Compound & Space group & Functional & Remark & Result \\
\hline
dimanganese trioxide & R-3, No. 148 & r²SCAN & - & unit cell volume (hexagonal axes, 30 atoms) 300.9 Å³; volume per atom 10.03 Å³ \\
Ti3PtP2 & Pm & r²SCAN+rVV10 & - & unit cell volume 1127 Å³; number of formula units Z 12 \\
antimony oxybromide & P4/nmm, No. 129 & r²SCAN+D3(BJ) & - & unit cell volume (6 atoms) 118.4 Å³ \\
Zr2Pt2InSb & P-4m2, No. 115 & r²SCAN & - & unit cell volume 130.0 Å³; number of atoms in the cell 6 \\
YTiO3 & R-3c & GGA-PBEsol & - & unit cell volume (hexagonal axes) 340.0 Å³; number of atoms in the cell 30 \\
Ti5RuSb2 & I4/mcm, No. 140 & r²SCAN & - & unit cell volume (32 atoms) 575.7 Å³ \\
In6PAs5 & P3m1 & GFN1-xTB (tight binding) & - & unit cell volume (Z = 1) 334.1 Å³ \\
RhRuAl2 & Fm-3m, No. 225 & GGA-PBEsol & - & unit cell volume 209.6 Å³; number of atoms in the cell 16 \\
AgTcO4F & P-1, No. 2 & r²SCAN+rVV10 & - & unit cell volume (Z = 2) 186.3 Å³ \\
Na32Mn7SnO32 & P1, No. 1 & r²SCAN+U & - & unit cell volume 969.8 Å³; number of atoms in the cell 72 \\
chalcopyrite silver gallium diselenide & I-42d, No. 122 & HSE06 & - & unit cell volume 402.1 Å³; number of formula units Z 4; volume per atom 25.13 Å³ \\
Tl3Nd2YTe6 & C2/m, No. 12 & r²SCAN+rVV10 & - & unit cell volume (Z = 2) 846.7 Å³; volume per atom 35.28 Å³ \\
Ti6MnGe & Pmmn & r²SCAN & - & unit cell volume 252.0 Å³; number of formula units Z 2 \\
K2Mg3S4 & P2/c, No. 13 & r²SCAN+rVV10 & - & unit cell volume (Z = 2) 445.0 Å³ \\
Cs2HfClBr5 & I4mm & rev-vdW-DF2 & - & unit cell volume (Z = 2) 616.5 Å³; volume per atom 34.25 Å³ \\
Cu2ZrP2 & P-3m1, No. 164 & r²SCAN & - & unit cell volume 77.02 Å³; number of formula units Z 1 \\
Sc4MgZnS8 & F-43m, No. 216 & PET-OMAD-S (machine-learned potential) & - & unit cell volume 1154 Å³; number of formula units Z 4 \\
SrGeCl6 & R-3m, No. 166 & HSE06 & doubtful: it relaxed to a cell whose proportions differ from the given one's by over 8% & unit cell volume (hexagonal axes) 804.7 Å³; number of atoms in the cell 24 \\
MnGa2 & Cmmm, No. 65 & r²SCAN+rVV10 & - & unit cell volume (6 atoms) 89.64 Å³; volume per atom 14.94 Å³ \\
MgGa & R-3m, No. 166 & PBEsol+SOC & - & unit cell volume (hexagonal axes) 113.5 Å³; number of atoms in the cell 6; volume per atom 18.92 Å³ \\
RbAg2SbS4 & P3_221, No. 154 & RPBE & it relaxed far from the starting structure & unit cell volume 792.5 Å³; number of atoms in the cell 24 \\
Hf2CSi & R-3m, No. 166 & GGA-PBE & - & unit cell volume (hexagonal axes, Z = 3) 187.5 Å³ \\
Ag2CdSiSe4 & I-42m & r²SCAN+rVV10 & - & unit cell volume 404.6 Å³; number of atoms in the cell 16; volume per atom 25.29 Å³ \\
VTaNb2N4 & P4/mmm, No. 123 & GGA-PBEsol & - & unit cell volume (8 atoms) 80.76 Å³; volume per atom 10.10 Å³ \\